Calculated properties

Within PET-MAD-S 1.6 (machine-learned potential), rhombohedral PtCoO2 (space group R-3m) is found to have a unit cell volume (hexagonal axes, 12 atoms) of 122.3 Å³.
rhombohedral Li4CuBr5 (space group R3m) was studied in r2SCAN, where its unit cell volume (hexagonal axes) equals 727.0 Å³ and its number of atoms in the cell equals 30.
Within PBEsol, tetragonal CaSrTi2O6 (space group P4/mmm) is found to have a unit cell volume of 116.3 Å³, a number of atoms in the cell of 10 and a volume per atom of 11.63 Å³.
trigonal Co5IrNi3 (space group P31m) was studied in AM05, where its unit cell volume equals 97.12 Å³ and its number of formula units Z equals 1.
Within r2SCAN, orthorhombic Cu2SiO3 (space group Cmc21) is found to have a unit cell volume of 286.3 Å³ and a number of atoms in the cell of 24.
hexagonal LuYPd4Al2 (space group P-6m2) was studied in PET-OMat-S (machine-learned potential), where its unit cell volume equals 149.6 Å³ and its number of formula units Z equals 1.
Within PBEsol, cubic HfB12 (space group Fm-3m) is found to have a unit cell volume of 397.0 Å³ and a number of atoms in the cell of 52.
Within PBEsol, Cd3SeTe2 (space group I-4m2) is found to have a unit cell volume of 385.7 Å³ and a number of formula units Z of 2.
Within PBE, trigonal SnSi3Ge4 (space group P3m1) is found to have a unit cell volume (16 atoms) of 382.0 Å³ and a volume per atom of 23.88 Å³.
orthorhombic VCr11Si24 (space group F222) was studied in r2SCANh, where its unit cell volume (144 atoms) equals 1659 Å³.
Within MS2, hexagonal LaC8 (space group P6/mmm) is found to have a unit cell volume of 101.1 Å³, a number of formula units Z of 1 and a volume per atom of 11.23 Å³.
Within r2SCAN, monoclinic CuSn2Sb3 (space group Cc) is found to have a unit cell volume (Z = 4) of 761.5 Å³.
cubic CoAl (space group P213) was studied in PET-OMat-S (machine-learned potential), where its unit cell volume (Z = 4) equals 96.99 Å³.
Within r2SCAN+D3(BJ), trigonal SnTiPtSe6 (space group P-31m) is found to have a unit cell volume (Z = 2) of 422.4 Å³ and a volume per atom of 23.47 Å³.
tetragonal AgCuTl2S4 (space group I-4) was studied in PBEsol, where its unit cell volume (16 atoms) equals 372.6 Å³.
Within r2SCAN, orthorhombic TiNb5Co4Ni2 (space group Imm2) is found to have a unit cell volume of 331.3 Å³ and a number of formula units Z of 2.